| formula | symmetry | case | functional | remark | result |
|---|---|---|---|---|---|
| Zn3Al2SeS5 | R3 | holes | r2SCAN + spin-orbit coupling | - | highest power factor normalised by the relaxation time at 300 K 11 ×10¹⁰ W/(m K² s); highest power factor normalised by the relaxation time at 600 K 22 ×10¹⁰ W/(m K² s); highest power factor normalised by the relaxation time at 900 K 29 ×10¹⁰ W/(m K² s) |
| Ba₈HfTi₇O₂₄ | I4mm | holes | r2SCAN + spin-orbit coupling | - | highest power factor normalised by the relaxation time at 300 K 13 ×10¹⁰ W/(m K² s); highest power factor normalised by the relaxation time at 600 K 25 ×10¹⁰ W/(m K² s); highest power factor normalised by the relaxation time at 900 K 33 ×10¹⁰ W/(m K² s) |
| n = 3 Ruddlesden–Popper Sr₄Ti₃O₁₀ | - | holes | r2SCAN + spin-orbit coupling | - | highest power factor normalised by the relaxation time at 300 K 19 ×10¹⁰ W/(m K² s); highest power factor normalised by the relaxation time at 600 K 34 ×10¹⁰ W/(m K² s); highest power factor normalised by the relaxation time at 900 K 46 ×10¹⁰ W/(m K² s) |
| C₇H₆CuIN₄ | C2 | n-type carriers | HSE06 + spin-orbit coupling | The electrons are so heavy that they may hop rather than move in bands, which the calculation assumes | highest power factor normalised by the relaxation time at 300 K 8.6 ×10¹⁰ W/(m K² s); highest power factor normalised by the relaxation time at 600 K 7.3 ×10¹⁰ W/(m K² s); highest power factor normalised by the relaxation time at 900 K 6.0 ×10¹⁰ W/(m K² s) |
| cubic Ca₂Sn | Fm3̄m | holes | HSE06 + spin-orbit coupling | - | highest power factor normalised by the relaxation time at 300 K 21 ×10¹⁰ W/(m K² s); highest power factor normalised by the relaxation time at 600 K 46 ×10¹⁰ W/(m K² s); highest power factor normalised by the relaxation time at 900 K 58 ×10¹⁰ W/(m K² s) |
| CdH₁₀C₈O₁₂ | P1̄ | n-type carriers | HSE06 + spin-orbit coupling | - | highest power factor normalised by the relaxation time at 300 K 11 ×10¹⁰ W/(m K² s); highest power factor normalised by the relaxation time at 600 K 14 ×10¹⁰ W/(m K² s); highest power factor normalised by the relaxation time at 900 K 15 ×10¹⁰ W/(m K² s) |
| Y₂AgP₂O | C2/m | holes | HSE06 + spin-orbit coupling | - | highest power factor normalised by the relaxation time at 300 K 10 ×10¹⁰ W/(m K² s); highest power factor normalised by the relaxation time at 600 K 25 ×10¹⁰ W/(m K² s); highest power factor normalised by the relaxation time at 900 K 40 ×10¹⁰ W/(m K² s) |
| SrTa2O3(PO4)2 | R-3m | electrons | HSE06 + spin-orbit coupling | - | peak thermoelectric power factor per relaxation time at 300 K for a thermopower magnitude of 100 μV/K or more 4.7 ×10¹⁰ W/(m K² s) |
| Rb2KInF6 | Fm-3m | holes | r2SCAN + spin-orbit coupling | - | highest power factor normalised by the relaxation time at 300 K 35 ×10¹⁰ W/(m K² s); highest power factor normalised by the relaxation time at 600 K 37 ×10¹⁰ W/(m K² s); highest power factor normalised by the relaxation time at 900 K 32 ×10¹⁰ W/(m K² s) |
| Th₃N₄ | R3̄m | holes | HSE06 + spin-orbit coupling | - | highest power factor normalised by the relaxation time at 300 K 13 ×10¹⁰ W/(m K² s); highest power factor normalised by the relaxation time at 600 K 26 ×10¹⁰ W/(m K² s); highest power factor normalised by the relaxation time at 900 K 39 ×10¹⁰ W/(m K² s) |
| AuSnAs | C2 | holes | HSE06 + spin-orbit coupling | - | highest power factor normalised by the relaxation time at 300 K 9.5 ×10¹⁰ W/(m K² s); highest power factor normalised by the relaxation time at 600 K 35 ×10¹⁰ W/(m K² s); highest power factor normalised by the relaxation time at 900 K 65 ×10¹⁰ W/(m K² s) |
| CaAgP | P-62m | holes | r2SCAN + spin-orbit coupling | The undoped crystal's own electrons and holes change the coefficient by 10 μV/K or more up to 10¹⁸ per cm³ at 300 K, up to 10¹⁹ at 600 K and up to 10¹⁹ at 900 K, and the second set's often at heavier doping and lower temperature too. Those values hang on the gap, and on giving electrons and holes the same relaxation time. r2SCAN usually makes a gap too narrow. HSE06 gives these bands a gap of 0.18 eV | highest power factor normalised by the relaxation time at 300 K 2.1 ×10¹⁰ W/(m K² s); highest power factor normalised by the relaxation time at 600 K 5.2 ×10¹⁰ W/(m K² s); highest power factor normalised by the relaxation time at 900 K 9.9 ×10¹⁰ W/(m K² s) |
| BeAl₂SiN₄ | I4̄2m | holes | r2SCAN + spin-orbit coupling | - | highest power factor normalised by the relaxation time at 300 K 51 ×10¹⁰ W/(m K² s); highest power factor normalised by the relaxation time at 600 K 100 ×10¹⁰ W/(m K² s); highest power factor normalised by the relaxation time at 900 K 120 ×10¹⁰ W/(m K² s) |
| Sr2ZnGe2OS6 | P-421m | holes | r2SCAN + spin-orbit coupling | - | highest power factor normalised by the relaxation time at 300 K 16 ×10¹⁰ W/(m K² s); highest power factor normalised by the relaxation time at 600 K 19 ×10¹⁰ W/(m K² s); highest power factor normalised by the relaxation time at 900 K 19 ×10¹⁰ W/(m K² s) |
| BaMg₂(PO₄)₂ | R3̄ | n-type carriers | r2SCAN + spin-orbit coupling | - | highest power factor normalised by the relaxation time at 300 K 2.8 ×10¹⁰ W/(m K² s); highest power factor normalised by the relaxation time at 600 K 7.6 ×10¹⁰ W/(m K² s); highest power factor normalised by the relaxation time at 900 K 14 ×10¹⁰ W/(m K² s) |
| BaZnB₂O₅ | C2 | n-type carriers | r2SCAN + spin-orbit coupling | - | highest power factor normalised by the relaxation time at 300 K 3.0 ×10¹⁰ W/(m K² s); highest power factor normalised by the relaxation time at 600 K 8.4 ×10¹⁰ W/(m K² s); highest power factor normalised by the relaxation time at 900 K 15 ×10¹⁰ W/(m K² s) |